Computed values

crystal, symmetry, method, result
monoclinic Be3Ga4Si3B2N12, Pc, "a calculation of effective masses (r2SCAN on HSE06's structure, without spin-orbit coupling)", "density-of-states mass of the electrons 0.45 mₑ; density-of-states mass of the holes 2.81 mₑ; mean hole mass 2.10 mₑ; electrons' least distance to the next band, among the states near their edge 0.32 eV; electron mass in the lightest direction 0.43 mₑ; electron mass in the heaviest direction 0.48 mₑ"
antiperovskite Ca3BiN, Pm-3m, r2SCAN+rVV10, "density-of-states mass of the electrons 0.50 mₑ; density-of-states mass of the holes 0.52 mₑ; electrons' least distance to the next band, among the states near their edge 0.00 eV; electron mass in the lightest direction 0.27 mₑ; electron mass in the heaviest direction 0.27 mₑ; distance from the electrons' edge to the other spin's 0.00 eV"
orthorhombic CdBe2S3 (cadmium beryllium sulfide), Fdd2, r2SCAN+rVV10, "density-of-states mass of the electrons 0.44 mₑ; density-of-states mass of the holes 1.40 mₑ; electrons' least distance to the next band, among the states near their edge 0.24 eV; electron mass in the lightest direction 0.33 mₑ; electron mass in the heaviest direction 0.72 mₑ; distance from the electrons' edge to the other spin's 0.00 eV"